Simulation summary

Task: estimate the GGA-PBEsol result for alpha-cristobalite SiO2.
Answer: volume of the conventional unit cell (Z = 4) 179.2 Å³

Task: estimate the rVV10 result for tetragonal CHN in I4mm.
Answer: unit-cell volume (Z = 2) 75.96 Å³

Task: estimate the DFT-LDA result for wurtzite ZnTe in P63mc.
Answer: volume of the conventional unit cell (4 atoms) 108.5 Å³ and volume per atom 27.12 Å³

Q: What does rev-vdW-DF2 give for hexagonal Re2MoTe6 in P-6m2?
A: The cell volume (9 atoms) is 240.8 Å³.

Q: What does r²SCAN give for orthorhombic ordered Al0.75Ga0.25P0.75Sb0.25 in Amm2?
A: The unit cell volume is 359.6 Å³ and the number of atoms in the cell is 16.

Task: estimate the r²SCAN result for ZrHf2B6 in P6/mmm.
Answer: volume of the unit cell (9 atoms) 90.17 Å³

Q: What does TM give for CsLiMgS2 in I-4m2?
A: The volume of the unit cell is 240.1 Å³ and the number of formula units Z is 2.

Q: What does PET-MAD-S 1.6 (machine-learned potential) give for trigonal ScIn5N6 in P3m1?
A: The cell volume V (12 atoms) is 184.5 Å³.

Q: What does AM05 give for rhombohedral Zr2Nb3C2N3 in R3m?
A: The conventional cell volume (hexagonal axes) is 336.2 Å³, the number of atoms in the cell is 30 and the volume per atom is 11.21 Å³.

Task: estimate the r²SCAN result for monoclinic Os2SbAsTe2 in P21.
Answer: unit-cell volume (Z = 2) 256.2 Å³

Q: What does r²SCAN+rVV10 give for tetragonal K5LiO2S in P4/mmm?
A: The cell volume V (Z = 1) is 232.5 Å³ and the volume per atom is 25.83 Å³.

Task: estimate the GGA-PBEsol result for Zr4C2SSe in P-6m2.
Answer: unit cell volume 124.0 Å³ and number of atoms in the cell 8

Task: estimate the r²SCAN+rVV10 result for monoclinic Tl2Se5 in C2/m.
Answer: cell volume V (14 atoms) 387.5 Å³ and volume per atom 27.68 Å³

Task: estimate the r²SCAN result for rhombohedral Mg2In3TiS8 in R-3m.
Answer: unit cell volume (hexagonal axes) 921.1 Å³ and number of atoms in the cell 42

Task: estimate the PET-MAD-S 1.6 (machine-learned potential) result for orthorhombic LiCN in Pnma.
Answer: cell volume 211.4 Å³, number of atoms in the cell 12 and volume per atom 17.62 Å³

Q: What does r²SCAN+D4 give for monoclinic HgCH3Cl in P21/m?
A: The volume of the conventional unit cell (Z = 2) is 194.8 Å³.

Q: What does r²SCAN give for K2NiF4-type Ca2SiO4 in I4/mmm?
A: The cell volume (14 atoms) is 148.0 Å³.

Task: estimate the r²SCAN+SOC result for rhombohedral BaAgCuSi in R3m.
Answer: cell volume (hexagonal axes) 278.7 Å³, number of atoms in the cell 12 and volume per atom 23.23 Å³

Q: What does PET-OMAD-S (machine-learned potential) give for ZrTi6N7 in C2/m?
A: The conventional cell volume (28 atoms) is 270.5 Å³ and the volume per atom is 9.662 Å³.

Q: What does BEEF-vdW give for tetragonal Ca4BiS2Br in I4/mmm?
A: The unit cell volume (16 atoms) is 453.9 Å³.

Task: estimate the r²SCAN result for orthorhombic Zr6Ni7Sn6 in C222.
Answer: volume of the conventional unit cell 695.8 Å³, number of atoms in the cell 38 and volume per atom 18.31 Å³

Task: estimate the r²SCAN result for cubic NaCo8S8 in Fm-3m.
Answer: cell volume V 1230 Å³ and number of formula units Z 4

Q: What does HSE give for orthorhombic V2Pd3Pt3 in Fmmm?
A: The cell volume V is 473.8 Å³ and the number of atoms in the cell is 32.

Task: estimate the GGA-PBEsol result for cubic V7Ru in Im-3m.
Answer: conventional cell volume 206.3 Å³ and number of formula units Z 2

Task: estimate the PET-OMat-S (machine-learned potential) result for hexagonal Mg2Co3Ga in P63/mmc.
Answer: unit cell volume 167.7 Å³ and number of atoms in the cell 12

Task: estimate the r²SCAN+rVV10 result for tetragonal Li3AgAt4 in I-42m.
Answer: volume of the unit cell 572.3 Å³ and number of formula units Z 2

Task: estimate the r²SCAN+D4 result for cubic CsTe2O6 in Fd-3m.
Answer: unit-cell volume (72 atoms) 1133 Å³ and volume per atom 15.73 Å³

Task: estimate the r²SCAN0 result for TiCoSn in F-43m.
Answer: unit cell volume (Z = 4) 217.7 Å³

Q: What does r²SCAN give for rhombohedral BaSc2Pt9 in R-3m?
A: The volume of the conventional unit cell (hexagonal axes) is 658.4 Å³ and the number of atoms in the cell is 36.

Q: What does GGA-PBEsol give for K2Na2HfTe4 in C222?
A: The unit-cell volume is 729.0 Å³, the number of atoms in the cell is 18 and the volume per atom is 40.50 Å³.

Task: estimate the GGA-PBE result for rhombohedral In3Al2As3Bi2 in R3m.
Answer: unit cell volume (hexagonal axes) 929.1 Å³ and number of atoms in the cell 30

Q: What does GGA-PBEsol give for trigonal Ga2AlN2As in P3m1?
A: The cell volume V is 171.4 Å³ and the number of atoms in the cell is 12.